Task: estimate the DFT-r2SCAN result for crystalline IrW on amorphous HfO2 with 4.5 O/nm² between them (remark: a learned potential made the glass).
Answer: work function of the separated electrode 5.881 eV and work of separation with slabs frozen at the interface geometry 2.976 J m-2

Task: estimate the DFT-HSE06 result for Rb₃MnCl₇ (P4/mbm).
Answer: calculated minimum vertical gap between the valence and conduction bands 1.88 eV

Q: What does DFT-r2SCAN give for LaNi3Zn2 (P6/mmm)?
A: The n(La 5d) per atom summed over filled states is 2.6, the centroid of the occupied La 5d PDOS (EF = 0) is -2.82 eV, the n(La 4f) per atom summed over filled states is 0.2, the centroid of the occupied La 4f PDOS (EF = 0) is -1.83 eV, the n(Ni 3d) per atom summed over filled states is 9.0 and the centroid of the occupied Ni 3d PDOS (EF = 0) is -1.78 eV.

Task: estimate the r2SCAN with HSE06's shift result for amorphous Ge38As21Se41 (remark: a learned potential made the glass).
Answer: index of refraction at 1550 nm 3.462

Task: estimate the MACE-MPA-0 (machine-learned potential) result for Zr₂Ti₃Al₃ (F222).
Answer: shear sound speed (polycrystalline) 3.159 km s⁻¹ and elastic-constant Debye temperature TD 400.7 K

Task: estimate the DFT-HSE06 result for VTi2SiC4 (P3m1) (-1.5% uniaxial strain along [11-20]).
Answer: calculated band gap Eg 0.00 eV

Q: What does DFT-r2SCAN give for Mn₄P₆ON₁₂ (I4̄3m) (at 300 K)?
A: The cubic-to-harmonic force ratio in percent at classical thermal displacements is 11 and the Γ_4ph as a percentage of Γ_total for heat-carrying phonons is 4.

Q: What does DFT-r2SCAN give for the (101̄1) facet of MgZn2-type NdRe₂ (terminated by NdRe over Nd)?
A: The work function is 2.69 eV.